At the PBEsol+DMFT level, Zr2Nb2SnGe [Cmcm] shows a Sommerfeld coefficient γ of 8.166 mJ/(mol K²).

According to PBEsol+DMFT, monoclinic K$_2$Li$_2$CuPdS$_4$ [Cm] has a Sommerfeld coefficient γ of 6.63 mJ/(mol K²).

At the PBEsol+DMFT level, tetragonal Tl$_2$VI$_5$Br [I4mm] shows a Sommerfeld coefficient γ of 74.538 mJ/(mol K²).

According to PBEsol+DMFT, trigonal Ta$_2$MoSiC$_4$ [P3m1] has a Sommerfeld coefficient γ of 10.840 mJ/(mol K²).